formula, symmetry, theory, result
VNbWP₃, No. 146, PBEsol+DMFT, Sommerfeld parameter γ 8.190 mJ/(mol K²)
Sc₂ZnGa₂, No. 127, r2SCAN, energy above hull (E_hull) 44 meV atom⁻¹; E_coh 3.64 eV atom⁻¹; DOS at the Fermi level 0.43 per eV per atom; γ_bare 5.05 mJ/(mol K²); density ρ 5.35 g/cm3